Simulation summary

AlZnY (P6_3/mmc, hexagonal) ((0001) in-plane biaxial strain of -3.6%) was studied in HSE06, where its calculated energy band gap equals 0.00 eV.

CuLa2P2O (C2/m, monoclinic) (temp. 600 K) was studied in r2SCAN, where its lattice thermal conductivity equals 2.3 W/(m·K), its κ_lat without phonon-isotope scattering equals 2.3 W/(m·K), its lattice thermal conductivity at a crystallite size of 100 nm equals 1.8 W/(m·K), its thermal diffusivity due to phonons equals 1.2 mm²/s, its volumetric heat capacity at constant volume equals 2.00 MJ/(m³ K) and its heat-capacity-weighted anharmonic linewidth-to-frequency ratio in percent equals 3.8.